Simulation summary

* β-CdC₂O₄, calculated at 300 K: r²SCAN a-axis phonon thermal conductivity κph 2.8 W/(m K), κL,b 2.2 W/(m K)